{"formula": "Ba8 O48 Pt7 Te8 Zr1", "sg": "P312", "xc": "r²SCANh", "E_f [eV/atom]": -1.68}
{"formula": "Re1 S2 Se2 Sn1", "sg": "P-3m1", "xc": "vdW-DF", "remark": "doubtful: it includes the strain energy of another functional's geometry", "E_f [eV/atom]": -0.17}
{"formula": "Fe1 Mo2 Ni1 Ta2", "sg": "C2/m", "xc": "PET-OMat-S (machine-learned potential)", "E_f [eV/atom]": -0.07}
{"formula": "Am1 Er3 S6", "sg": "P21/m", "xc": "r²SCAN", "E_f [eV/atom]": -2.30}
{"formula": "HfSi3C4", "sg": "R3m", "xc": "optB88-vdW", "remark": "doubtful: it includes the strain energy of another functional's geometry", "E_f [eV/atom]": -0.20}
{"formula": "Fe1 Ga1 Ni2", "sg": "P4/mmm", "xc": "GGA-PBEsol", "E_f [eV/atom]": -0.22}
{"formula": "Ag2 S2 Sr1", "sg": "I41/amd", "xc": "GGA-PBEsol", "E_f [eV/atom]": -0.90}
{"formula": "F7 Rb3 Sn1", "sg": "Cm", "xc": "r²SCAN", "E_f [eV/atom]": -2.93}
{"formula": "Bi2 Mo1 O6", "sg": "Aea2", "xc": "HSE", "E_f [eV/atom]": -1.54}
{"formula": "Re1 S1 Se1", "sg": "P-3m1", "xc": "r²SCAN+rVV10", "E_f [eV/atom]": -0.20}
{"formula": "P4 Sr3 Y2", "sg": "C2/m", "xc": "r²SCAN", "E_f [eV/atom]": -1.48}
{"formula": "barium thiocyanate", "sg": "C2/c", "xc": "r²SCAN", "E_f [eV/atom]": -0.59}
{"formula": "O1 P1 Sc1 Sr1", "sg": "Pmc21", "xc": "WC", "remark": "doubtful: it includes the strain energy of another functional's geometry", "E_f [eV/atom]": -2.13}
{"formula": "Al1 C1 Cr1 Ta1", "sg": "P63mc", "xc": "r²SCAN", "E_f [eV/atom]": -0.31}
{"formula": "SrAu3Sn", "sg": "P4/nmm", "xc": "r²SCAN+rVV10+SOC", "remark": "doubtful: it includes the strain energy of another functional's geometry", "E_f [eV/atom]": -0.50}
{"formula": "fluorite-type radium fluoride", "xc": "r²SCAN", "E_f [eV/atom]": -4.07}
{"formula": "Ni2 V1 Zn1", "sg": "P4/mmm", "xc": "RPA@r²SCAN", "E_f [eV/atom]": -0.22}
{"formula": "B4 C5 Ta6", "sg": "C2/m", "xc": "r²SCAN", "E_f [eV/atom]": -0.55}
{"formula": "Ag3 Cu1 Zn12", "sg": "P4/mmm", "xc": "r²SCAN", "E_f [eV/atom]": -0.01}
{"formula": "Mg6 Sr1 Zn6", "sg": "Immm", "xc": "r²SCAN", "E_f [eV/atom]": -0.14}
{"formula": "ZnInAl3As4Se", "sg": "P1", "xc": "HSE", "E_f [eV/atom]": -0.60}
{"formula": "I1 O7 Se1 Tl1", "sg": "P1", "xc": "r²SCAN+rVV10", "E_f [eV/atom]": -0.60}
{"formula": "GeSb6Te4", "sg": "R-3m", "case": "no spin", "xc": "r²SCAN+rVV10", "E_f [eV/atom]": -0.06}
{"formula": "Pt5Au", "sg": "P4/mmm", "xc": "r²SCAN", "E_f [eV/atom]": 0.03}